{"formula": "cubic Y2MgPt", "sg": "Fm-3m", "xc": "r2SCAN", "net moment per formula unit [μB]": 0.00}
{"formula": "Cs3Mo2Cl9", "sg": "R3m", "xc": "r2SCAN+U+rVV10", "net moment per formula unit [μB]": 0.00}
{"formula": "orthorhombic NaAuTl", "sg": "Cmcm", "xc": "PBE0", "net moment per formula unit [μB]": 0.00}
{"formula": "monoclinic KAs2Te", "sg": "C2/m", "xc": "r2SCAN+rVV10", "net moment per formula unit [μB]": 0.00}
{"formula": "monoclinic Ra5SnSbI3", "sg": "Cm", "xc": "r2SCAN+rVV10", "net moment per formula unit [μB]": 0.00}
{"formula": "trigonal Ba3FeTa2O9", "sg": "P-3m1", "xc": "r2SCAN+rVV10", "remark": "other calculations of this phase find no net moment", "net moment per formula unit [μB]": 4.00}
{"formula": "Ta2NiH", "sg": "I4/mcm", "xc": "r2SCAN", "net moment per formula unit [μB]": 0.00}
{"formula": "trigonal BaRhAsO6", "sg": "P312", "xc": "optPBE-vdW", "remark": "other calculations of this phase find no net moment", "net moment per formula unit [μB]": 2.00}
{"formula": "tetragonal Cs2Cu2TiS4", "sg": "P42/mcm", "xc": "HSEsol", "net moment per formula unit [μB]": 0.00}
{"formula": "orthorhombic GaSbSe3", "sg": "Pnma", "xc": "r2SCAN+rVV10", "net moment per formula unit [μB]": 0.00}
{"formula": "Ba2OsRhO6", "sg": "R-3", "xc": "OFR2", "remark": "another spin order may be lower", "net moment per formula unit [μB]": 2.85}
{"formula": "cubic Hf4Ni7Ge6", "sg": "Im-3m", "xc": "r2SCAN", "net moment per formula unit [μB]": 2.91}
{"formula": "triclinic Y4Hf3O12", "sg": "P-1", "xc": "r2SCAN", "net moment per formula unit [μB]": 0.00}
{"formula": "monoclinic CrPd3Au", "sg": "C2/c", "xc": "HSE06", "remark": "not the ground state", "net moment per formula unit [μB]": 4.0}
{"formula": "Rb4Y3UTe8", "sg": "R-3m", "xc": "r2SCAN+rVV10", "net moment per formula unit [μB]": 3.00}
{"formula": "orthorhombic Sr3Pd2As3", "sg": "Cmcm", "xc": "r2SCAN", "net moment per formula unit [μB]": 0.00}
{"formula": "tetragonal PuPd2Si2", "sg": "I4/mmm", "xc": "PBEsol", "remark": "not the ground state", "net moment per formula unit [μB]": 5.09}
{"formula": "Y3InN4", "sg": "Pm-3m", "xc": "r2SCAN", "net moment per formula unit [μB]": 0.00}
{"formula": "SrYCu2O5", "sg": "P4/mmm", "xc": "r2SCAN", "net moment per formula unit [μB]": 0.00}
{"formula": "orthorhombic La3ScN4", "sg": "Cmmm", "xc": "r2SCAN", "net moment per formula unit [μB]": 0.00}
{"formula": "B20 nickel monosilicide", "sg": "P213", "xc": "r2SCAN", "net moment per formula unit [μB]": 0.00}
{"formula": "tetragonal Co2MnGa", "sg": "P4/mmm", "xc": "r2SCAN", "net moment per formula unit [μB]": 0.00}
{"formula": "Sr2TaP2", "sg": "Pmmn", "xc": "r2SCAN", "net moment per formula unit [μB]": 0.00}
{"formula": "tetragonal RuIrSn6", "sg": "P4/n", "xc": "r2SCAN", "net moment per formula unit [μB]": 0.00}
{"formula": "monoclinic CaSc5Mn3", "sg": "P2/m", "xc": "r2SCAN", "net moment per formula unit [μB]": 1.45}
{"formula": "monoclinic TlHg2TcF6", "sg": "P21/m", "xc": "r2SCAN+rVV10", "net moment per formula unit [μB]": 0.00}
{"formula": "monoclinic SiPN3", "sg": "Cc", "xc": "r2SCAN", "net moment per formula unit [μB]": 0.00}
{"formula": "rhombohedral CoAl (cobalt aluminide)", "sg": "R-3m", "xc": "rev-vdW-DF2", "remark": "another spin order may be lower", "net moment per formula unit [μB]": 0.57}
{"formula": "hexagonal RhPdBeAl5", "sg": "P-6m2", "xc": "r2SCAN", "net moment per formula unit [μB]": 0.00}
{"formula": "Na5Ag2Nb4O8", "sg": "P-3m1", "xc": "r2SCAN", "net moment per formula unit [μB]": 0.00}
{"formula": "triclinic Cs8Zn8Mo12O47(O2)", "sg": "P1", "xc": "r2SCAN", "net moment per formula unit [μB]": 0.00}
{"formula": "orthorhombic LuCuO3", "sg": "Pnma", "xc": "r2SCAN+U+rVV10", "net moment per formula unit [μB]": 0.00}